Computed values

[GFN1-xTB (tight binding)] SnGe₄Si [P3m1]: volume of the unit cell (6 atoms) = 150.6 Å³
[HSE06+D3(BJ)] skippenite (Bi₂Se₂Te): conventional cell volume (hexagonal axes, Z = 3) = 433.3 Å³
[DFT (r2SCAN)] ZrTaNb9 [Cm]: volume of the unit cell (22 atoms) = 404.2 Å³, volume per atom = 18.37 Å³
[rev-vdW-DF2] CuBr₃ [P-1]: conventional cell volume = 209.6 Å³, number of atoms in the cell = 8
[DFT (r2SCAN)] Gd₄PdTe₄ [R3m]: cell volume (hexagonal axes) = 770.9 Å³, number of formula units Z = 3
[DFT-PBE] Na₃ScAs₂ [Cmmm]: cell volume V = 364.0 Å³, number of atoms in the cell = 12
[DFT-PBE] TiGeN₂O [Cc]: unit-cell volume = 318.2 Å³, number of atoms in the cell = 20, volume per atom = 15.91 Å³
[r2SCAN+U] KGaPu₂Cl₈ [P2/m]: unit cell volume = 392.4 Å³, number of formula units Z = 1
[DFT-PBE] CdBi₂ [I4₁22]: conventional cell volume = 434.6 Å³, number of formula units Z = 4, volume per atom = 36.21 Å³
[DFT (r2SCAN)] W2Mn4BeB2 [I4/mcm]: volume of the unit cell = 397.8 Å³, number of atoms in the cell = 36
[DFT (r2SCAN)] Co₂IrPd₄ [Amm2]: unit cell volume (Z = 4) = 387.8 Å³
[DFT (r2SCAN)] LuMo(PO₄)₃ [R-3]: unit cell volume (hexagonal axes, Z = 6) = 1513 Å³
[rev-vdW-DF2] FeSi2 [Cmce]: unit cell volume = 595.7 Å³, number of formula units Z = 16, volume per atom = 12.41 Å³
[PET-OMat-S (machine-learned potential)] Co₂Si₃Ge [Pn-3m]: unit cell volume = 161.8 Å³, number of formula units Z = 2
[DFT (r2SCAN)] Ti3FeRh2Al3 [P-62m]: volume of the unit cell (9 atoms) = 130.7 Å³, volume per atom = 14.52 Å³
[DFT (r2SCAN)] Rb4TeO5 [P-1]: volume of the conventional unit cell = 379.2 Å³, number of formula units Z = 2, volume per atom = 18.96 Å³